Simulation summary

r²SCAN gives a (001) slab of Sr<sub>2</sub>RhO<sub>3</sub> (No. 71) (O-terminated, with Sr beneath, from the bulk band edges) a surface electron affinity (EA) of 2.18 eV.
HSE gives the (110) surface of C12H16AgBF4N4O2 (P-4) (ending in H (out of HF) over N, C, CH and H2N, from the bulk band edges) a surface electron affinity (EA) of 0.99 eV.
HSE gives a (10-10) slab of La<sub>3</sub>MnGaS<sub>7</sub> (No. 173) (S-terminated, with S and La beneath, from the bulk band edges) a surface electron affinity (EA) of 3.24 eV.
HSE predicts that a (11-20) slab of rhombohedral β-copper thiocyanate (CuSCN-terminated, with CuSCN beneath, from the bulk band edges) has a surface electron affinity (EA) of 2.11 eV.
HSE predicts that a (001) slab of C<sub>10</sub>H<sub>8</sub>N<sub>6</sub>Se<sub>2</sub>Zn (No. 64) (Se-terminated, with C, N (out of C<sub>2</sub>N<sub>3</sub>) and Zn beneath, from the bulk band edges) has a surface electron affinity (EA) of 4.82 eV.
r²SCAN gives a (001) slab of TiNbSbO<sub>6</sub> (No. 2) (terminated by a half-occupied layer of Sb, with 2 O beneath, from the bulk band edges) a surface electron affinity (EA) of 3.42 eV.
HSE12 gives a (110) slab of Ba<sub>2</sub>PoMnO<sub>6</sub> (No. 225) (5.8 Å thick film) (remark: not the ground state) a surface electron affinity (EA) of 2.82 eV.
HSE predicts that the (001) surface of Nb2Ir2InSb (I-42d) (ending in 2 Ir over Nb2InSb, from the bulk band edges) has a surface electron affinity (EA) of 3.92 eV.
HSE12s gives a (11-20) slab of Hf<sub>2</sub>PtNiSi<sub>2</sub> (No. 160) (10.4 Å thick film) a surface electron affinity (EA) of 3.87 eV.
HSE predicts that a (010) slab of Mg<sub>2</sub>AgInSe<sub>4</sub> (No. 8) (6.4 Å thick film) has a surface electron affinity (EA) of 3.99 eV.
HSE gives a (110) slab of copper(II) molybdate (No. 63) (4.8 Å thick film) (remark: doubtful) a surface electron affinity (EA) of 5.61 eV.
HSE predicts that a (11-20) slab of ordered In<sub>0.25</sub>Al<sub>0.75</sub>As<sub>0.5</sub>Sb<sub>0.5</sub> (No. 160) (4.3 Å thick film) has a surface electron affinity (EA) of 3.49 eV.
HSE gives a (010) slab of SrYBS<sub>4</sub> (No. 11) (S-terminated, with SrYBS<sub>2</sub> beneath, from the bulk band edges) a surface electron affinity (EA) of 3.57 eV.
r²SCAN predicts that a (20-1) slab of La<sub>4</sub>CuO<sub>7</sub> (No. 12) (O-terminated, with La beneath, from the bulk band edges) has a surface electron affinity (EA) of 3.01 eV.
r²SCAN gives a (10-10) slab of rhodium trifluoride (No. 167) (RhF<sub>3</sub>-terminated, with RhF<sub>3</sub> beneath, from the bulk band edges) a surface electron affinity (EA) of 5.41 eV.
r2SCAN+rVV10 predicts that a (100) slab of ordered Hf<sub>0.5</sub>Zr<sub>0.5</sub>Se<sub>2</sub> (No. 12) (terminated by 2 Se, with HfZr beneath, from the bulk band edges) has a surface electron affinity (EA) of 5.30 eV.
N12-SX gives the (11-20) surface of HgGaSbTe (R3m) (4.4 Å film) a surface electron affinity (EA) of 3.43 eV.
HSE gives a (010) slab of BaCaZnP<sub>2</sub> (No. 36) (Ba-terminated, with P beneath, from the bulk band edges) a surface electron affinity (EA) of 1.39 eV.
HSE predicts that a (010) slab of ordered Mg<sub>0.75</sub>Hg<sub>0.25</sub>S (No. 31) (MgHgS<sub>2</sub>-terminated, with Mg<sub>2</sub>S<sub>2</sub> beneath, from the bulk band edges) has a surface electron affinity (EA) of 3.87 eV.
r2SCAN+U+rVV10 predicts that a (001) slab of NaMo<sub>6</sub>Cl<sub>13</sub> (No. 2) (Na-terminated, with Cl beneath, from the bulk band edges) has a surface electron affinity (EA) of 3.20 eV.
HSE gives the (100) surface of Ba2MgSi2O7 (P-421m) (ending in O over Ba, from the bulk band edges) a surface electron affinity (EA) of 1.25 eV.
r²SCAN gives a (0001) slab of ordered Sr<sub>0.5</sub>Ca<sub>0.5</sub>F<sub>2</sub> (No. 166) (F-terminated, with Sr beneath, from the bulk band edges) a surface electron affinity (EA) of 0.59 eV.
r²SCAN gives a (11-22) slab of aluminum selenite (No. 176) (terminated by O (out of SeO), with 2 O (out of 3 O), SeO, 2 Al (out of Al<sub>2</sub>SeO), SeO (out of Al<sub>2</sub>SeO), O (out of 3 O), Se (out of SeO) and 3 O beneath, from the bulk band edges) a surface electron affinity (EA) of 1.91 eV.
r²SCAN predicts that a (11-22) slab of BaInGaF<sub>6</sub> (No. 156) (terminated by a half-occupied layer of F, with InF beneath, from the bulk band edges) has a surface electron affinity (EA) of 1.56 eV.
rVV10 gives a sheet of PbZnSeTe (two layers, parallel, Se over Zn) (remark: doubtful) an electron affinity (EA) of 4.58 eV.
HSE predicts that a (001) slab of K<sub>2</sub>Zn<sub>2</sub>Si<sub>8</sub>O<sub>19</sub> (No. 5) (terminated by a half-occupied layer of O, with O and SiO beneath, from the bulk band edges) has a surface electron affinity (EA) of 2.18 eV.
r²SCAN gives a (10-10) slab of cobalt antimonate (No. 162) (9.0 Å thick film) (remark: not the ground state) a surface electron affinity (EA) of 5.87 eV.
HSE gives the (110) surface of Mg2C3 (Pnnm) (ending in Mg over C, from the bulk band edges) a surface electron affinity (EA) of 1.26 eV.
HSE03 predicts that a (100) slab of Li<sub>2</sub>BaAs<sub>2</sub> (No. 139) (11.2 Å thick film) has a surface electron affinity (EA) of 2.10 eV.
r²SCAN gives a (110) slab of SrAlO(BO<sub>3</sub>) (No. 56) (O-terminated, with O beneath, from the bulk band edges) a surface electron affinity (EA) of 2.46 eV.
HSE gives a (31-1) slab of SbS<sub>2</sub> (No. 12) (S-terminated, with Sb beneath, from the bulk band edges) a surface electron affinity (EA) of 4.20 eV.
r2SCAN+rVV10 predicts that a (11-1) slab of AgAlTeSe (No. 9) (Ag-terminated, with Se beneath, from the bulk band edges) has a surface electron affinity (EA) of 3.88 eV.